Calculated properties

orthorhombic YRhB4 (Pbam) by r²SCAN → Y RMS displacement per axis at 0 K 0.033 angstrom, Rh RMS displacement per axis at 0 K 0.031 angstrom, B RMS displacement per axis at 0 K 0.055 angstrom
triclinic Ni2PdSe4 (P-1) by r²SCAN → width of the hyperbolic frequency range 0.00 eV, average interband ε₂ between 800 and 2500 nm 38
orthorhombic PdPt5 (Cmmm) by r²SCAN → spectral reflectance R(λ) at 450 nm 74 %, spectral reflectance R(λ) at 550 nm 78 %, spectral reflectance R(λ) at 633 nm 82 %, spectral reflectance R(λ) at 650 nm 83 %
tetragonal Ag2SeI4 (I4/m) by MACE-MPA-0 (machine-learned potential) → lowest ω_opt(Γ) (< 0 if imaginary) 32.99 cm^-1
Bi2Se3/SnS2 vdW heterojunction by HSE06 with r2SCAN's spin-orbit shift → calculated band gap Eg of the bottom layer 2.46 eV, calculated band gap Eg of the top layer 0.915 eV
tetragonal Zr2AgZn2 (P4/mbm) by r²SCAN → position of the reflectivity dip 430 nm, reflectance at the dip 47 %
tetragonal Sr3SnBr4F4 (P4mm) by r²SCAN → average Bader charge of Sr 1.67 e, average Bader charge of Sn 1.47 e, average Bader charge of Br -0.76 e, average Bader charge of F -0.86 e
CoSc7I12 (R-3) by r2SCAN+rVV10 → electric field gradient Vzz at Co -1.12 ×10²¹ V/m², EFG asymmetry parameter η at the Co site 0.00, magnitude of CQ(Co) 11.4 MHz, highest NQR transition frequency for Co 2.44 MHz